Simulation summary

Formula & Symmetry & Case & Functional & Remark & Result \\
\hline
C6H14F2MoN2O4 & No. 15 & - & HSE06 hybrid DFT & - & calculated direct gap Eg^dir 4.36 eV; calculated energy gap including spin-orbit interaction 4.35 eV \\
SnO2-ZnO-Ga2O3 glass (molar ratio 45.6:43.3:11.1) & - & - & r2SCAN+rVV10 & a learned potential made the glass; this method failed its lab check; its conductivities tend to be low & thermal conductivity at 300 K from Allen-Feldman theory 0.810 W/(m·K); α(300 K) 0.313 mm²/s \\
V4CN & No. 12 & - & MS-PBEl & - & average DOS within approximately ±0.2 eV of the Fermi level 0.576 states/eV per atom \\
IrRhFe & No. 107 & Mössbauer hyperfine parameters of 193Ir & r2SCAN meta-GGA & - & isomer shift (IS) at the Ir site relative to Ir metal 0.53 mm/s \\